Q: What does r2SCAN give for tetragonal MgCoGa2 (space group I4/mmm, #139)?
A: The magnetic moment is 0.00 μB/formula unit.

Q: What does revPBE give for tetragonal MnCoPt3Ni3 (space group P-4m2, #115) (remark: another spin order may be lower)?
A: The magnetic moment is 9.20 μB/formula unit.

Q: What does r2SCAN give for Hf3MnRu4 (space group P4/mmm)?
A: The magnetic moment is 0.00 μB/formula unit.

Task: estimate the r2SCAN result for monoclinic Cd2TeO5 (space group C2/c, #15).
Answer: magnetic moment 0.00 μB/formula unit

Task: estimate the r2SCAN result for lithium tungstate(II).
Answer: magnetic moment 0.00 μB/formula unit

Task: estimate the PBE result for tetragonal Mn2GaAl2Ge (space group P4mm, #99) (remark: another spin order may be lower).
Answer: magnetic moment 3.85 μB/formula unit

Task: estimate the HSE06 result for orthorhombic VTaO2Se2 (space group Cmmm, #65).
Answer: magnetic moment 0.00 μB/formula unit

Task: estimate the r²SCANh result for rhombohedral CaMgTe2 (space group R-3m, #166).
Answer: magnetic moment 0.00 μB/formula unit

Q: What does HSE06 give for monoclinic Fe2Co7Pd3 (space group Cm, #8) (remark: another spin order may be lower)?
A: The magnetic moment is 20.75 μB/formula unit.

Q: What does r2SCAN give for triclinic Tl3MnFeS4 (space group P1, #1)?
A: The magnetic moment is 0.00 μB/formula unit.

Q: What does r2SCAN give for tetragonal PrLiOS (space group P4/nmm, #129) (remark: another spin order may be lower)?
A: The magnetic moment is 2.0 μB/formula unit.

Task: estimate the PBE result for cubic rubidium hexabromotellurate.
Answer: magnetic moment 0.00 μB/formula unit

Q: What does r2SCAN give for trigonal La6Al14Sn20Sb19 (space group P-3m1, #164)?
A: The magnetic moment is 0.00 μB/formula unit.

Task: estimate the r2SCAN result for rhombohedral Ba8NiPt7Si8 (space group R3, #146).
Answer: magnetic moment 0.00 μB/formula unit

Task: estimate the r²SCAN+rVV10 result for In2SiSe3 (space group P-1).
Answer: magnetic moment 0.00 μB/formula unit

Q: What does r2SCAN give for Tl3Fe5O9 (space group P-1)?
A: The magnetic moment is 0.00 μB/formula unit.